Task: estimate the DFT-PBEsol result for RuCu3 (Cmmm).
Answer: volume of the unit cell 96.49 Å³, number of formula units Z 2 and volume per atom 12.06 Å³

Task: estimate the DFT-r2SCAN result for trigonal Ba2ZnH6 (P-3m1).
Answer: volume of the unit cell 120.5 Å³ and number of formula units Z 1

Task: estimate the DFT-PBEsol result for monoclinic MgBe2SeS2 (Cc).
Answer: volume of the unit cell (24 atoms) 422.0 Å³

Task: estimate the r2SCAN+U result for triclinic NaCuZr2F11 (P-1).
Answer: volume of the unit cell 209.8 Å³ and number of formula units Z 1

Q: What does DFT-HSE06 give for tetragonal SrTi2Nb2O6 (P4/mmm)?
A: The volume of the unit cell is 132.7 Å³, the number of atoms in the cell is 11 and the volume per atom is 12.06 Å³.

Task: estimate the SCAN result for rocksalt scandium(III) nitride (Fm-3m).
Answer: volume of the unit cell 90.65 Å³, number of formula units Z 4 and volume per atom 11.33 Å³

Q: What does DFT-PBEsol give for monoclinic InGa3AsSb3 (Cm)?
A: The volume of the unit cell is 363.5 Å³ and the number of atoms in the cell is 16.

Q: What does PET-OMat-S (machine-learned potential) give for tetragonal LaNi2SnPb (I4mm)?
A: The volume of the unit cell (10 atoms) is 218.5 Å³ and the volume per atom is 21.85 Å³.

Q: What does DFT-r2SCAN give for tetragonal dimolybdenum boride?
A: The volume of the unit cell (Z = 4) is 145.7 Å³ and the volume per atom is 12.14 Å³.

Task: estimate the r2SCAN+D4 result for BiAlTe (R-3m).
Answer: volume of the unit cell (hexagonal axes) 624.6 Å³ and number of formula units Z 6

Task: estimate the DFT-PBEsol result for CoRuNiSi6 (P3m1).
Answer: volume of the unit cell 120.4 Å³ and number of formula units Z 1

Task: estimate the DFT-r2SCAN result for monoclinic NaFeO3 (C2/m).
Answer: volume of the unit cell (Z = 4) 221.4 Å³